{"formula": "orthorhombic BeKB3N4", "sg": "No. 51", "xc": "r2SCAN meta-GGA", "cell volume [Å³]": 243.2, "number of atoms in the cell": 18}
{"formula": "RbNa2Bi", "sg": "Pmmn", "xc": "DFT (PBEsol)", "cell volume [Å³]": 300.6, "number of formula units Z": 2, "volume per atom [Å³]": 37.57}
{"formula": "monoclinic CoFeO5As", "sg": "No. 15", "xc": "r2SCAN meta-GGA", "cell volume (32 atoms) [Å³]": 376.6, "volume per atom [Å³]": 11.77}
{"formula": "monoclinic W7Ta", "sg": "No. 10", "xc": "PET-MAD-S 1.6 (machine-learned potential)", "cell volume [Å³]": 129.3, "number of formula units Z": 1}
{"formula": "TaW2", "sg": "Fd-3m", "xc": "r2SCAN meta-GGA", "cell volume (Z = 8) [Å³]": 415.9, "volume per atom [Å³]": 17.33}
{"formula": "rhombohedral Ga4HgP4Se", "sg": "No. 160", "xc": "PET-MAD-S 1.6 (machine-learned potential)", "cell volume (hexagonal axes) [Å³]": 650.2, "number of formula units Z": 3}
{"formula": "orthorhombic Na2Se", "sg": "No. 62", "xc": "r²SCAN+rVV10", "cell volume [Å³]": 281.6, "number of formula units Z": 4}
{"formula": "VGe2", "sg": "P6222", "xc": "HSE12", "cell volume (Z = 3) [Å³]": 126.3, "volume per atom [Å³]": 14.04}
{"formula": "MnO2", "sg": "Fd-3m", "xc": "r²SCAN+U", "cell volume (48 atoms) [Å³]": 525.6}
{"formula": "rhombohedral PtFe", "sg": "No. 166", "xc": "PET-OMat-S (machine-learned potential)", "cell volume (hexagonal axes, Z = 3) [Å³]": 84.39}
{"formula": "trigonal WNb6TaC4", "sg": "No. 156", "xc": "r2SCAN meta-GGA", "cell volume (12 atoms) [Å³]": 166.3, "volume per atom [Å³]": 13.85}
{"formula": "tetragonal BaO10", "sg": "No. 124", "xc": "PBE+D3(BJ)", "cell volume (22 atoms) [Å³]": 314.0}
{"formula": "cubic perovskite FeSrO3", "xc": "SCAN+rVV10", "cell volume (Z = 1) [Å³]": 55.65}
{"formula": "rhombohedral Ni2La2Se", "sg": "No. 166", "xc": "r²SCAN+rVV10", "cell volume (hexagonal axes) [Å³]": 343.2, "number of formula units Z": 3}
{"formula": "monoclinic W3Ta4Ti4", "sg": "No. 12", "xc": "r2SCAN meta-GGA", "cell volume (22 atoms) [Å³]": 372.8}
{"formula": "rhombohedral SnGe4Se3Te2", "sg": "No. 160", "xc": "DFT (PBEsol)", "cell volume (hexagonal axes, 30 atoms) [Å³]": 733.1, "volume per atom [Å³]": 24.44}